r²SCAN+DMFT at 600 K with a fixed double counting run on Cr2CsSe4 (P2/m) finished: relative change in resistivity for a tenfold reduction in the assumed scattering rate = 37 %, electronic contribution to the thermal conductivity of the paramagnetic phase at 600 K (DMFT) = 3.3 W m-1 K-1